Li₃Rh₃GeO₈ (R3̄m, rhombohedral) was studied in r2SCAN meta-GGA, where its formation energy per atom equals -1.52 eV/atom.

Ta₄AlC₃ (P6₃/mmc, hexagonal) was studied in rev-vdW-DF2, where its formation energy per atom equals -0.56 eV/atom.

Within r²SCAN+rVV10, PbSnGeBr₆ (P4₂nm, tetragonal) is found to have a formation energy per atom of -0.76 eV/atom.

NbSiTe (P4/nmm) was studied in r2SCAN meta-GGA, where its formation energy per atom equals -0.55 eV/atom.

Within DFT-LDA, In₂Ga₃As₂Sb₃ (Imm2, orthorhombic) (remark: doubtful: it includes the strain energy of another functional's geometry) is found to have a formation energy per atom of -0.13 eV/atom.

Ba₄In₃ (C2/c, monoclinic) was studied in r2SCAN meta-GGA, where its formation energy per atom equals -0.43 eV/atom.

Ta3Mo3N4 (P4mm) was studied in r2SCAN meta-GGA, where its formation energy per atom equals -0.86 eV/atom.

Within PET-OMAD-S (machine-learned potential), PbLaAgSeTe₂ (Cmcm, orthorhombic) is found to have a formation energy per atom of -0.82 eV/atom.

Ta₄W (R3̄m, rhombohedral) was studied in PET-OMat-S (machine-learned potential), where its formation energy per atom equals -0.04 eV/atom.

Zr₂CoZn₃ (R3̄m, rhombohedral) was studied in r2SCAN meta-GGA, where its formation energy per atom equals -0.29 eV/atom.

Within HSE06 hybrid DFT, Ta₂PtCu₃ (R3̄m, rhombohedral) is found to have a formation energy per atom of -0.02 eV/atom.

CaAlSiN₃ (Cc, monoclinic) was studied in DFT (PBE), where its formation energy per atom equals -1.29 eV/atom.

Cu₅SnO₄(BO₃)₂ (P2₁/c, monoclinic) was studied in r²SCAN+U, where its formation energy per atom equals -1.51 eV/atom.

C₁₀H₁₀AuN₂S₈ (P1̄, triclinic) was studied in r²SCAN+rVV10, where its formation energy per atom equals 0.03 eV/atom.

TiV2NiSi2 (R-3m) was studied in RPA@r²SCAN, where its formation energy per atom equals 0.00 eV/atom.

Sc₂LaSi₆ (P6/mmm, hexagonal) was studied in r2SCAN meta-GGA, where its formation energy per atom equals -0.44 eV/atom.